formula	symmetry	functional	unit-cell volume [Å³]	number of formula units Z
Al4Pd3MgSr2	P-4m2	r²SCAN	209.8	1
WTiO4	I41md	PBEsol	259.6	4